Bi2GeS4 (Pnma), (100) face, outermost layer S, subsurface Ge, from the bulk band edges | DFT-HSE06 | surface electron affinity 4.43 eV